PBE0 gives CoSc8Al7F48 (space group R-3) a unit cell volume (hexagonal axes) of 2667 Å³ and a number of atoms in the cell of 192.

DFT-PBEsol gives RhNiAl2 (space group P4/mmm) a unit cell volume (4 atoms) of 49.93 Å³.